First-principles data

| crystal | symmetry | case | theory | remark | self-trapping energy [eV] |
|---|---|---|---|---|---|
| tetragonal Zn₃BeTe₄ | I4̄2m | excess electron self-trapped as a small polaron | r2SCAN+rVV10 | no self-trapped carrier was found | 0.00 |